Computed values

Task: estimate the r2SCAN+rVV10 result for AlB2-type yttrium diboride.
Answer: cohesive energy E_coh 6.30 eV atom⁻¹

Task: estimate the r2SCAN+rVV10 result for EuIn2As2 [#194].
Answer: cohesive energy E_coh 3.56 eV atom⁻¹

Q: What does r²SCAN give for Ca3Fe2Si3O12 [#230]?
A: The cohesive energy E_coh is 6.07 eV atom⁻¹.

Task: estimate the r2SCAN+rVV10 result for lead(II) chromate (PbCrO4) [#14].
Answer: cohesive energy E_coh 4.84 eV atom⁻¹
In experiments on it, the cohesive energy is 2519.2 kJ/mol (standard enthalpy of atomisation at 298 K).

Task: estimate the r2SCAN+rVV10 result for antifluorite K2O [Fm-3m].
Answer: cohesive energy E_coh 2.78 eV atom⁻¹
Experiment gives K2O (Fm-3m) a cohesive energy of 789 kJ/mol (atomization enthalpy from thermochemical formation enthalpies).

Task: estimate the r2SCAN+rVV10 result for CaGa2O4 [Pna21].
Answer: cohesive energy E_coh 5.31 eV atom⁻¹